Calculated properties

Q: What does LDA give for Zr2CS2 (I4/mmm)?
A: The volume of the conventional unit cell is 196.5 Å³, the number of formula units Z is 2 and the volume per atom is 19.65 Å³.

Q: What does r2SCAN give for LuP3O9 (Cc)?
A: The volume of the conventional unit cell (Z = 4) is 744.6 Å³.

Task: estimate the r2SCAN result for ordered InGa0.5Al0.5O3 (Pm, monoclinic).
Answer: volume of the conventional unit cell 111.8 Å³ and number of atoms in the cell 10

Task: estimate the MACE-MPA-0 (machine-learned potential) result for Cu2Si (P-62m, hexagonal).
Answer: volume of the conventional unit cell (Z = 3) 111.0 Å³ and volume per atom 12.33 Å³

Q: What does r2SCAN+rVV10 give for ScCr2W3 (Cm)?
A: The volume of the conventional unit cell (Z = 2) is 178.7 Å³ and the volume per atom is 14.89 Å³.

Q: What does r2SCAN+rVV10 give for CoCuSn2 (P-3m1, trigonal)?
A: The volume of the conventional unit cell (4 atoms) is 69.39 Å³.

Task: estimate the r2SCAN result for Mo3CrN4 (P-6m2, hexagonal).
Answer: volume of the conventional unit cell 75.96 Å³, number of formula units Z 1 and volume per atom 9.495 Å³

Task: estimate the HSEsol result for LiCaBiMoO6 (Pna21, orthorhombic).
Answer: volume of the conventional unit cell (Z = 4) 595.2 Å³